* Hf₂Ir₂Co₂InGa [P4̄m2, tetragonal]: PBEsol+DMFT electronic heat capacity coefficient 24.184 mJ/(mol K²)
* Hf6VCrMn8 [I4/mmm], on the lattice of Ti6VCrMn8: PBEsol+DMFT electronic heat capacity coefficient 41.15 mJ/(mol K²)
* Hf₂CrMn₂Fe [C2/m, monoclinic]: PBEsol+DMFT electronic heat capacity coefficient 54.468 mJ/(mol K²)
* NiAs-type MoN [P63/mmc]: PBEsol+DMFT electronic heat capacity coefficient 2.402 mJ/(mol K²)
* TiCoCuAl [Pmmm, orthorhombic]: PBEsol+DMFT electronic heat capacity coefficient 10.332 mJ/(mol K²)
* Co₆AgIrAl₈ [Pm3̄m, cubic]: PBEsol+DMFT electronic heat capacity coefficient 28.16 mJ/(mol K²)
* MoNi₃Si₅ [P3m1, trigonal]: PBEsol+DMFT electronic heat capacity coefficient 9.756 mJ/(mol K²)
* ZrRu₂Si₂ [I4/mmm, tetragonal]: PBEsol+DMFT electronic heat capacity coefficient 4.250 mJ/(mol K²)